Calculated properties

PET-OMAD-S (machine-learned potential) run on rhombohedral TaTiMoP3 in R3 finished: unit cell volume (hexagonal axes, 18 atoms) = 266.1 Å³, volume per atom = 14.78 Å³
HSE06 hybrid DFT run on IrRh2Pt in I-4m2 finished: unit cell volume (Z = 2) = 111.8 Å³
BEEF-vdW run on Ba3Zn2Pb2Si2 in Cm finished: unit cell volume (Z = 2) = 569.4 Å³, volume per atom = 31.64 Å³
DFT (PBEsol) run on hexagonal Gd2O3 in P-3m1 finished: unit cell volume = 69.38 Å³, number of formula units Z = 1, volume per atom = 13.88 Å³
DFT-LDA run on rock-salt ZnO finished: unit cell volume = 75.18 Å³, number of atoms in the cell = 8
MACE-MPA-0+D3(BJ) (machine-learned potential) run on tetragonal HfZrSi2O8 in I-4m2 finished: unit cell volume = 264.2 Å³, number of formula units Z = 2, volume per atom = 11.01 Å³
DFT (PBEsol) run on tetragonal HfZrTi2Cu4Si8 in I4mm finished: unit cell volume = 453.2 Å³, number of formula units Z = 2
DFT (PBEsol) run on orthorhombic La3Cu in Imm2 finished: unit cell volume = 225.3 Å³, number of atoms in the cell = 8
r2SCAN meta-GGA run on CuGa7 in Fm-3m finished: unit cell volume = 530.6 Å³, number of formula units Z = 4, volume per atom = 16.58 Å³
r2SCAN meta-GGA run on rhombohedral LiTlPdF6 in R-3 finished: unit cell volume (hexagonal axes, 54 atoms) = 756.0 Å³
r²SCAN+U run on Li9Mn10O20 in P1 finished: unit cell volume (39 atoms) = 366.2 Å³, volume per atom = 9.390 Å³
HSE06 hybrid DFT run on AgGaSn in Fmmm finished: unit cell volume (24 atoms) = 512.2 Å³, volume per atom = 21.34 Å³
r2SCAN meta-GGA run on triclinic Rb4SnO4 in P-1 finished: unit cell volume (18 atoms) = 406.4 Å³, volume per atom = 22.58 Å³
MS0 run on Ba2CuAgO8 in P1 finished: unit cell volume (12 atoms) = 184.7 Å³
r2SCAN meta-GGA run on monoclinic Pt2SnSi in P21/m finished: unit cell volume = 141.7 Å³, number of formula units Z = 2
PBE0 run on orthorhombic Sr(N3)2 in Fddd finished: unit cell volume (56 atoms) = 851.2 Å³
PBE+D3(BJ) run on monoclinic ScInNb2S4Se4 in Cm finished: unit cell volume (24 atoms) = 528.8 Å³
PET-OMat-S (machine-learned potential) run on monoclinic Ga4Al2P3Sb3 in Pm finished: unit cell volume = 303.2 Å³, number of atoms in the cell = 12
r²SCAN+rVV10 run on orthorhombic ordered Sn0.5Ge0.5F4 in Amm2 finished: unit cell volume = 253.2 Å³, number of atoms in the cell = 20
SG4 run on trigonal Ac2NOCl in P3m1 finished: unit cell volume (5 atoms) = 112.8 Å³
SCAN run on Sn2Ge5Si in R3m finished: unit cell volume (hexagonal axes) = 610.5 Å³, number of formula units Z = 3
r2SCAN meta-GGA run on HfFeAl in Amm2 finished: unit cell volume (Z = 8) = 374.2 Å³
HSE06 hybrid DFT run on orthorhombic Sc2Pd2AgAu in Amm2 finished: unit cell volume = 212.7 Å³, number of formula units Z = 2
r2SCAN meta-GGA run on monoclinic SrCa2In2N4 in P21/m finished: unit cell volume (Z = 8) = 1225 Å³
DFT (PBE) run on trigonal Au3Pd3In2Sn in P3m1 finished: unit cell volume (Z = 1) = 175.2 Å³, volume per atom = 19.46 Å³
SevenNet-l3i5 (machine-learned potential) run on Cs2AgCuBr3Cl3 in Fmm2 finished: unit cell volume = 1276 Å³, number of formula units Z = 4
r²SCAN+U run on monoclinic CuMg2Ta2O8 in C2/c finished: unit cell volume (52 atoms) = 577.2 Å³
r²SCAN+rVV10 run on trigonal InAl2As3 in P3m1 finished: unit cell volume (6 atoms) = 127.4 Å³, volume per atom = 21.23 Å³
r2SCAN meta-GGA run on Heusler ScCu2Al finished: unit cell volume (16 atoms) = 233.6 Å³
r²SCANh run on orthorhombic BaV2O5(SeO3) in Pnma finished: unit cell volume = 676.3 Å³, number of atoms in the cell = 48, volume per atom = 14.09 Å³
TPSS run on monoclinic Ca2ScAgTe4 in P2/m finished: unit cell volume (Z = 1) = 236.0 Å³
r²SCAN+U run on monoclinic CaBiMg28Cr2O32 in C2/m finished: unit cell volume = 1274 Å³, number of formula units Z = 2